Calculated properties

| Compound | Space group | Theory | Remark | Net moment [μB/formula unit] |
|---|---|---|---|---|
| Mn2NiGaN | #123 | r²SCAN-L | other calculations of this phase find no net moment | 3.78 |
| Sc2Se2IBr | #25 | r²SCAN+rVV10 | - | 0.00 |
| Th3P4-type Nd3Te4 | - | r²SCAN-L | 4f moments left out | 0.00 |
| SrRh2Ga3 | #63 | r2SCAN | - | 0.00 |
| BaFeO3 | #12 | r2SCAN | the magnetic order is undecided | 0.00 |
| alpha-iron(III) oxide-hydroxide | - | r²SCAN+rVV10 | - | 0.00 |
| Fe3Ni | Immm | LDA | - | 8.19 |
| LiBaSb | #62 | r2SCAN | - | 0.00 |
| CaPd3P2 | #12 | r2SCAN | - | 0.00 |
| LaSc3Si3 | #9 | r2SCAN | the magnetic order is undecided | 0.41 |
| Ca11AgCo8Ge12O48 | C2 | r²SCAN+U | the magnetic order is undecided | 1.00 |
| Cu2MnI4 | #121 | LDA | - | 0.00 |
| cubic perovskite strontium ferrate(IV) | #221 | r²SCAN+U | - | 4.0 |
| RuTeF | #156 | PBEsol | doubtful: the run may have ended in a false, metastable or unconverged electronic or spin state | 0.00 |
| TaMn7Ni8As8 | #6 | r2SCAN | the magnetic order is undecided | 11.22 |
| MgB2C2 | #58 | r²SCAN+rVV10 | - | 0.00 |
| LiGdPtGe2 | #119 | r2SCAN | another spin order may be lower | 7.13 |
| CsRb2Au3Bi2 | #166 | r²SCAN+rVV10 | - | 0.00 |
| KNi2BiTe | #107 | r²SCAN+rVV10 | the magnetic order is undecided | 1.12 |
| LiSrAs | #62 | r2SCAN | - | 0.00 |
| GdNi5Pb | #194 | PBE+U | another spin order may be lower | 6.3 |
| TaNb2MoCo8 | #156 | PBEsol | another spin order may be lower | 2.15 |
| YMn2Al2 | I4/mmm | r2SCAN | not the ground state | 7.03 |
| ruthenium monophosphide (RuP) | #62 | HSE06 | - | 0.00 |
| In2P2Se3S5 | #8 | HSE06+D3 | - | 0.00 |
| Zn3Mn5O8 | R-3m | r²SCAN+U | - | 5.00 |
| K2S3O10 | #5 | r²SCAN+rVV10 | - | 0.00 |
| MgCdSn2P4 | #82 | r²SCAN+rVV10 | - | 0.00 |
| Y4RhPt6Ge6 | #229 | r2SCAN | - | 0.00 |
| Ca2AlCoO5 | #1 | HSE06 | not the ground state | 3.00 |
| LiSrCuCl5F | #1 | HSE06 | another spin order may be lower | 2.00 |
| SrPtSe2 | Cmcm | r2SCAN | - | 0.00 |